Computed values

At the GGA-PBE level, In2GaAs3 (Cc) shows a unit-cell volume (Z = 4) of 659.8 Å³.
According to PET-OMat-S (machine-learned potential), Na2Tl3Br5 (C2/m) has a cell volume of 685.1 Å³, a number of formula units Z of 2 and a volume per atom of 34.26 Å³.
At the r²SCANh level, delta-MoN (P63mc) shows a volume of the unit cell (Z = 8) of 159.2 Å³.
At the Stillinger-Weber (force field) level, ZnCdS2 (P-4m2) shows a unit cell volume of 88.63 Å³, a number of formula units Z of 1 and a volume per atom of 22.16 Å³.
At the r²SCAN level, Zr2Pt2GaSb (I-42d) shows a conventional cell volume of 497.6 Å³, a number of atoms in the cell of 24 and a volume per atom of 20.73 Å³.
According to GFN1-xTB (tight binding), Pb2TeSe (Pmma) has a unit-cell volume of 226.5 Å³, a number of formula units Z of 2 and a volume per atom of 28.31 Å³.
At the GGA-PBEsol level, NiMoCl6 (R-3) shows a cell volume V (hexagonal axes) of 480.3 Å³, a number of atoms in the cell of 24 and a volume per atom of 20.01 Å³.
At the GFN1-xTB (tight binding) level, TiSi3Ge4 (P-43m) shows a cell volume V of 190.9 Å³ and a number of atoms in the cell of 8.
According to PET-MAD-S 1.6 (machine-learned potential), Zr2SnGeO8 (Cmm2) has a unit-cell volume of 281.5 Å³ and a number of atoms in the cell of 24.
According to SevenNet-l3i5 (machine-learned potential), Nb2TaN3 (P-6m2) has a unit-cell volume (Z = 2) of 130.8 Å³ and a volume per atom of 10.90 Å³.
At the LDA level, ZnIr2Ge (Fm-3m) shows a cell volume V (Z = 4) of 215.0 Å³ and a volume per atom of 13.44 Å³.
According to HSE, HfGeO4 (Cmmm) has a volume of the conventional unit cell of 130.1 Å³ and a number of atoms in the cell of 12.
According to GGA-PBE, PrCo9Si4 (I4/mcm) has a volume of the conventional unit cell (56 atoms) of 688.8 Å³.
According to r²SCAN, Ba4Ag (I4/m) has a volume of the unit cell (Z = 2) of 519.0 Å³ and a volume per atom of 51.90 Å³.
At the HISS level, CrIn (Fd-3m) shows a unit cell volume (Z = 8) of 323.1 Å³.
According to PET-OMAD-S (machine-learned potential), Y6AsPSe4 (C2/m) has a volume of the conventional unit cell (Z = 2) of 550.2 Å³.
According to r²SCAN, Cs3NaPu2O9 (P-3m1) has a volume of the unit cell of 261.8 Å³ and a number of atoms in the cell of 15.
According to LDA, MgNbCu4 (F-43m) has a volume of the conventional unit cell (Z = 4) of 311.9 Å³.
At the r²SCAN level, KRu2O8 (C2/m) shows a unit cell volume of 374.4 Å³ and a number of formula units Z of 2.
At the r²SCAN level, KLiCrO4 (I-4) shows a conventional cell volume of 244.5 Å³ and a number of formula units Z of 2.
At the PET-OMat-S (machine-learned potential) level, TiV3 (Cmcm) shows a cell volume of 230.6 Å³ and a number of formula units Z of 4.
At the r²SCAN+rVV10 level, Ag2SbTe2 (P-1) shows a unit cell volume (10 atoms) of 281.1 Å³.
According to r²SCAN, EuTiN2 (Pmmn) has a volume of the unit cell (Z = 2) of 110.5 Å³.
At the PBE+U level, Na2PtCrF7 (Cc) shows a volume of the unit cell (44 atoms) of 622.2 Å³.
According to SG4, W2Al (I4/mmm) has a unit-cell volume (6 atoms) of 92.49 Å³ and a volume per atom of 15.42 Å³.
According to r²SCAN+rVV10, Hg3(BH4)2Te2 (I213) has a cell volume V of 938.4 Å³ and a number of atoms in the cell of 60.
At the r²SCAN level, Mg4Rh8Al3Si (Pm-3m) shows a volume of the unit cell (Z = 1) of 217.7 Å³ and a volume per atom of 13.60 Å³.
According to r²SCAN+SOC, Ba2Pd4AuSb3 (P-4m2) has a unit cell volume of 239.4 Å³ and a number of formula units Z of 1.
According to LDA, Fe2ZrSi2 (I4/mmm) has a volume of the conventional unit cell of 131.3 Å³ and a number of atoms in the cell of 10.
According to GGA-PBEsol, IrNi2InB (P4/mmm) has a unit cell volume of 62.43 Å³, a number of formula units Z of 1 and a volume per atom of 12.49 Å³.
According to GGA-PBEsol, Pb2CuO3 (Immm) has a unit cell volume of 177.4 Å³, a number of atoms in the cell of 12 and a volume per atom of 14.78 Å³.
According to PBE+D3(BJ), RbSrCl3 (Cmcm) has a cell volume of 638.2 Å³, a number of atoms in the cell of 20 and a volume per atom of 31.91 Å³.